Simulation summary

At the r²SCAN + SOC level, HfZr3S8 (space group R-3m) shows a VB spin splitting of 0.00 meV, a valence-band spin-splitting coefficient α of 0.00 eV Å, a spin splitting Δ_CB of 0.00 meV and a linear spin-splitting coefficient of the conduction band of 0.00 eV Å. According to r²SCAN + SOC, elemental selenium (space group C2/m) has a VB spin splitting of 0.00 meV, a valence-band spin-splitting coefficient α of 0.00 eV Å, a spin splitting Δ_CB of 0.00 meV and a linear spin-splitting coefficient of the conduction band of 0.00 eV Å. According to r²SCAN + SOC, SbPSe3 (space group Pnma) has a VB spin splitting of 0.00 meV, a valence-band spin-splitting coefficient α of 0.00 eV Å, a spin splitting Δ_CB of 0.00 meV and a linear spin-splitting coefficient of the conduction band of 0.00 eV Å. At the r²SCAN + SOC level, SrAlO(BO3) (space group Pccn) shows a VB spin splitting of 0.00 meV, a valence-band spin-splitting coefficient α of 0.00 eV Å, a spin splitting Δ_CB of 0.00 meV and a linear spin-splitting coefficient of the conduction band of 0.00 eV Å. According to r²SCAN + SOC, ilmenite-type sodium niobium oxide (space group R-3) has a VB spin splitting of 0.00 meV, a valence-band spin-splitting coefficient α of 0.00 eV Å, a spin splitting Δ_CB of 0.00 meV and a linear spin-splitting coefficient of the conduction band of 0.00 eV Å. According to r²SCAN + SOC, NaSrRhH6 (space group F-43m) has a VB spin splitting of 6 meV and a spin splitting Δ_CB of 0.00 meV. At the r²SCAN + SOC level, K2NaAgF4 (space group P2/m) shows a VB spin splitting of 0.00 meV, a valence-band spin-splitting coefficient α of 0.00 eV Å, a spin splitting Δ_CB of 0.00 meV and a linear spin-splitting coefficient of the conduction band of 0.00 eV Å. At the r²SCAN + SOC level, KCoCdH6 (space group P312) shows a VB spin splitting of 86 meV and a spin splitting Δ_CB of 10 meV. At the r²SCAN + SOC level, ScInWO6 (space group P-31c) shows a VB spin splitting of 0.00 meV, a valence-band spin-splitting coefficient α of 0.00 eV Å, a spin splitting Δ_CB of 0.00 meV and a linear spin-splitting coefficient of the conduction band of 0.00 eV Å. At the r²SCAN + SOC level, KThO(AsO4) (space group C2/c) shows a VB spin splitting of 0.00 meV, a valence-band spin-splitting coefficient α of 0.00 eV Å, a spin splitting Δ_CB of 0.00 meV and a linear spin-splitting coefficient of the conduction band of 0.00 eV Å. According to r²SCAN + SOC, Cs2TaSeCl5 (space group I4mm) has a VB spin splitting of 0.00 meV and a spin splitting Δ_CB of 0.00 meV. According to r²SCAN + SOC, Ca3GeSi2O9 (space group P-1) has a VB spin splitting of 0.00 meV, a valence-band spin-splitting coefficient α of 0.00 eV Å, a spin splitting Δ_CB of 0.00 meV and a linear spin-splitting coefficient of the conduction band of 0.00 eV Å. According to r²SCAN + SOC, C8H8N2O4S2 (space group P2_1/c) has a VB spin splitting of 0.00 meV, a valence-band spin-splitting coefficient α of 0.00 eV Å, a spin splitting Δ_CB of 0.00 meV and a linear spin-splitting coefficient of the conduction band of 0.00 eV Å. At the r²SCAN + SOC level, RbTl2TaBr8 (space group P2/m) shows a VB spin splitting of 0.00 meV, a valence-band spin-splitting coefficient α of 0.00 eV Å, a spin splitting Δ_CB of 0.00 meV and a linear spin-splitting coefficient of the conduction band of 0.00 eV Å. According to r²SCAN + SOC, C14H8Cd3N10S6 (space group P-1) has a VB spin splitting of 0.00 meV, a valence-band spin-splitting coefficient α of 0.00 eV Å, a spin splitting Δ_CB of 0.00 meV and a linear spin-splitting coefficient of the conduction band of 0.00 eV Å. At the r²SCAN + SOC level, Ba5Zr2N6 (space group C2/c) shows a VB spin splitting of 0.00 meV, a valence-band spin-splitting coefficient α of 0.00 eV Å, a spin splitting Δ_CB of 0.00 meV and a linear spin-splitting coefficient of the conduction band of 0.00 eV Å.